DFT results

| Crystal | Symmetry | Functional | Result |
|---|---|---|---|
| Sc4GeTe3 | Pm-3m | PET-MAD-S 1.6 (machine-learned potential) | conventional cell volume (8 atoms) 195.5 Å³ |
| CrRh6Ir | P4/mmm | r2SCAN | cell volume 109.8 Å³; number of atoms in the cell 8 |
| TaNb2N3 | Immm | optB88-vdW | cell volume V (Z = 2) 129.9 Å³; volume per atom 10.82 Å³ |
| Hf(CN2)2 | Fddd | r²SCAN+rVV10 | volume of the conventional unit cell 580.7 Å³; number of atoms in the cell 56 |
| Zr3Pd2Ni2P4 | Pm | MACE-MPA-0 (machine-learned potential) | cell volume V (Z = 1) 174.7 Å³; volume per atom 15.88 Å³ |
| Zn4Be3Si3O13 | P-43n | r2SCAN | volume of the unit cell (Z = 2) 497.3 Å³ |
| RbKLiAlAs2 | C2/m | HSE06+D3 | unit cell volume (24 atoms) 572.9 Å³ |
| CaFeCoBi2 | I-4m2 | PBE | volume of the conventional unit cell (10 atoms) 230.7 Å³; volume per atom 23.07 Å³ |